{"compound": "MgPd2Au6", "space_group": "P4_2/mnm", "method": "r²SCAN", "formation energy relative to the convex hull [meV per atom]": 4, "cohesive energy (E_coh) [eV atom⁻¹]": 3.66, "DOS at the Fermi level [per eV per atom]": 0.26, "bare electronic specific heat coefficient γ [mJ/(mol K²)]": 5.49, "volumetric mass density [g/cc]": 15.66, "SOC-corrected formation energy [eV atom⁻¹]": -0.285}
{"compound": "La5CoIn2", "space_group": "Pbam", "method": "r²SCAN", "formation energy relative to the convex hull [meV per atom]": 45, "cohesive energy (E_coh) [eV atom⁻¹]": 4.01, "DOS at the Fermi level [per eV per atom]": 0.88, "bare electronic specific heat coefficient γ [mJ/(mol K²)]": 16.64, "volumetric mass density [g/cc]": 6.45}
{"compound": "Ta5Nb", "space_group": "Cmmm", "method": "r²SCAN", "formation energy relative to the convex hull [meV per atom]": 10, "cohesive energy (E_coh) [eV atom⁻¹]": 7.70, "DOS at the Fermi level [per eV per atom]": 1.28, "bare electronic specific heat coefficient γ [mJ/(mol K²)]": 18.12, "volumetric mass density [g/cc]": 15.29, "SOC-corrected formation energy [eV atom⁻¹]": -0.001}
{"compound": "Sr2Zn4Sn3Bi", "space_group": "P-4m2", "method": "r²SCAN", "formation energy relative to the convex hull [meV per atom]": 56, "cohesive energy (E_coh) [eV atom⁻¹]": 2.53, "DOS at the Fermi level [per eV per atom]": 0.22, "bare electronic specific heat coefficient γ [mJ/(mol K²)]": 5.1, "volumetric mass density [g/cc]": 6.59, "SOC-corrected formation energy [eV atom⁻¹]": -0.367}
{"compound": "NbCoRhPt", "space_group": "Pmmm", "method": "r²SCAN", "formation energy relative to the convex hull [meV per atom]": 12, "cohesive energy (E_coh) [eV atom⁻¹]": 6.06, "DOS at the Fermi level [per eV per atom]": 0.31, "bare electronic specific heat coefficient γ [mJ/(mol K²)]": 2.88, "volumetric mass density [g/cc]": 13.14, "SOC-corrected formation energy [eV atom⁻¹]": -0.490}
{"compound": "Tl2CdU2Se6", "space_group": "C2/m", "method": "r2SCAN+rVV10", "formation energy relative to the convex hull [meV per atom]": 41, "cohesive energy (E_coh) [eV atom⁻¹]": 4.18, "DOS at the Fermi level [per eV per atom]": 0.21, "bare electronic specific heat coefficient γ [mJ/(mol K²)]": 5.6, "volumetric mass density [g/cc]": 7.26, "SOC-corrected formation energy [eV atom⁻¹]": -1.045}
{"compound": "Ca2Cu6As5", "space_group": "I4/mmm", "method": "r²SCAN", "formation energy relative to the convex hull [meV per atom]": 23, "cohesive energy (E_coh) [eV atom⁻¹]": 3.65, "DOS at the Fermi level [per eV per atom]": 0.22, "bare electronic specific heat coefficient γ [mJ/(mol K²)]": 6.8, "volumetric mass density [g/cc]": 6.25}
{"compound": "inverse Heusler Fe2RuSi", "method": "r²SCAN", "formation energy relative to the convex hull [meV per atom]": 33, "cohesive energy (E_coh) [eV atom⁻¹]": 5.39, "DOS at the Fermi level [per eV per atom]": 0.47, "bare electronic specific heat coefficient γ [mJ/(mol K²)]": 4.40, "volumetric mass density [g/cc]": 8.36}
{"compound": "La3SbP", "space_group": "Pnma", "method": "r2SCAN+rVV10", "formation energy relative to the convex hull [meV per atom]": 32, "cohesive energy (E_coh) [eV atom⁻¹]": 5.17, "DOS at the Fermi level [per eV per atom]": 0.51, "bare electronic specific heat coefficient γ [mJ/(mol K²)]": 6.05, "volumetric mass density [g/cc]": 6.18, "SOC-corrected formation energy [eV atom⁻¹]": -1.364}
{"compound": "Fe2IrSi", "space_group": "F-43m", "method": "r²SCAN", "formation energy relative to the convex hull [meV per atom]": 29, "cohesive energy (E_coh) [eV atom⁻¹]": 5.65, "DOS at the Fermi level [per eV per atom]": 0.41, "bare electronic specific heat coefficient γ [mJ/(mol K²)]": 3.84, "volumetric mass density [g/cc]": 11.31, "SOC-corrected formation energy [eV atom⁻¹]": -0.363}
{"compound": "Li2MgHg3", "space_group": "P4/mmm", "method": "r²SCAN", "formation energy relative to the convex hull [meV per atom]": 0.0, "cohesive energy (E_coh) [eV atom⁻¹]": 1.38, "DOS at the Fermi level [per eV per atom]": 0.27, "bare electronic specific heat coefficient γ [mJ/(mol K²)]": 3.90, "volumetric mass density [g/cc]": 9.44, "SOC-corrected formation energy [eV atom⁻¹]": -0.377}
{"compound": "Cu4ZnAl", "space_group": "C2/m", "method": "r²SCAN", "formation energy relative to the convex hull [meV per atom]": 25, "cohesive energy (E_coh) [eV atom⁻¹]": 3.59, "DOS at the Fermi level [per eV per atom]": 0.26, "bare electronic specific heat coefficient γ [mJ/(mol K²)]": 3.66, "volumetric mass density [g/cc]": 7.85}
{"compound": "Nb3InBi5", "space_group": "P6/mmm", "method": "r2SCAN+rVV10", "formation energy relative to the convex hull [meV per atom]": 99, "cohesive energy (E_coh) [eV atom⁻¹]": 3.92, "DOS at the Fermi level [per eV per atom]": 0.60, "bare electronic specific heat coefficient γ [mJ/(mol K²)]": 12.78, "volumetric mass density [g/cc]": 9.26, "SOC-corrected formation energy [eV atom⁻¹]": 0.069}
{"compound": "SrAuSi", "space_group": "P-6m2", "method": "r²SCAN", "formation energy relative to the convex hull [meV per atom]": 20, "cohesive energy (E_coh) [eV atom⁻¹]": 4.00, "DOS at the Fermi level [per eV per atom]": 0.50, "bare electronic specific heat coefficient γ [mJ/(mol K²)]": 3.54, "volumetric mass density [g/cc]": 7.06, "SOC-corrected formation energy [eV atom⁻¹]": -0.730}
{"compound": "Pd8AuBi2", "space_group": "Imm2", "method": "r²SCAN", "formation energy relative to the convex hull [meV per atom]": 60, "cohesive energy (E_coh) [eV atom⁻¹]": 3.86, "DOS at the Fermi level [per eV per atom]": 0.52, "bare electronic specific heat coefficient γ [mJ/(mol K²)]": 13.4, "volumetric mass density [g/cc]": 12.76, "SOC-corrected formation energy [eV atom⁻¹]": -0.114}
{"compound": "Fe15GaGe4", "space_group": "P4/mmm", "method": "r²SCAN", "formation energy relative to the convex hull [meV per atom]": 0.0, "cohesive energy (E_coh) [eV atom⁻¹]": 4.50, "DOS at the Fermi level [per eV per atom]": 0.38, "bare electronic specific heat coefficient γ [mJ/(mol K²)]": 17.8, "volumetric mass density [g/cc]": 8.13}
{"compound": "Ir5PtAl6", "space_group": "Cmmm", "method": "r²SCAN", "formation energy relative to the convex hull [meV per atom]": 40, "cohesive energy (E_coh) [eV atom⁻¹]": 6.25, "DOS at the Fermi level [per eV per atom]": 0.23, "bare electronic specific heat coefficient γ [mJ/(mol K²)]": 6.5, "volumetric mass density [g/cc]": 13.4, "SOC-corrected formation energy [eV atom⁻¹]": -0.979}
{"compound": "LaMg2SnSi", "space_group": "I4mm", "method": "r²SCAN", "formation energy relative to the convex hull [meV per atom]": 56, "cohesive energy (E_coh) [eV atom⁻¹]": 3.56, "DOS at the Fermi level [per eV per atom]": 0.49, "bare electronic specific heat coefficient γ [mJ/(mol K²)]": 5.70, "volumetric mass density [g/cc]": 4.60, "SOC-corrected formation energy [eV atom⁻¹]": -0.503}
{"compound": "Mg8InGa2", "space_group": "P-1", "method": "r²SCAN", "formation energy relative to the convex hull [meV per atom]": 68, "cohesive energy (E_coh) [eV atom⁻¹]": 2.04, "DOS at the Fermi level [per eV per atom]": 0.35, "bare electronic specific heat coefficient γ [mJ/(mol K²)]": 9.1, "volumetric mass density [g/cc]": 3.22}
{"compound": "Rb2NaMnBr6", "space_group": "Fm-3m", "method": "r2SCAN+U+rVV10", "formation energy relative to the convex hull [meV per atom]": 49, "DOS at the Fermi level [per eV per atom]": 0.43, "bare electronic specific heat coefficient γ [mJ/(mol K²)]": 10.1, "volumetric mass density [g/cc]": 3.92}
{"compound": "CoNi2CuN", "space_group": "P4/mmm", "method": "r²SCAN", "formation energy relative to the convex hull [meV per atom]": 26, "cohesive energy (E_coh) [eV atom⁻¹]": 4.54, "DOS at the Fermi level [per eV per atom]": 0.57, "bare electronic specific heat coefficient γ [mJ/(mol K²)]": 6.65, "volumetric mass density [g/cc]": 8.23}
{"compound": "BiNbNiSe3", "space_group": "P2_1/m", "method": "r²SCAN", "formation energy relative to the convex hull [meV per atom]": 90, "cohesive energy (E_coh) [eV atom⁻¹]": 4.05, "DOS at the Fermi level [per eV per atom]": 0.38, "bare electronic specific heat coefficient γ [mJ/(mol K²)]": 5.40, "volumetric mass density [g/cc]": 6.79, "SOC-corrected formation energy [eV atom⁻¹]": -0.568}
{"compound": "CaPdZnGa2", "space_group": "I-4m2", "method": "r²SCAN", "formation energy relative to the convex hull [meV per atom]": 42, "cohesive energy (E_coh) [eV atom⁻¹]": 3.23, "DOS at the Fermi level [per eV per atom]": 0.44, "bare electronic specific heat coefficient γ [mJ/(mol K²)]": 5.20, "volumetric mass density [g/cc]": 6.19}
{"compound": "o-Ni4B3", "method": "r²SCAN", "formation energy relative to the convex hull [meV per atom]": 0.0, "cohesive energy (E_coh) [eV atom⁻¹]": 5.59, "DOS at the Fermi level [per eV per atom]": 0.39, "bare electronic specific heat coefficient γ [mJ/(mol K²)]": 6.37, "volumetric mass density [g/cc]": 7.72, "expt.": "density 7.55 g/cm³ (o-Ni4B3, orthorhombic)"}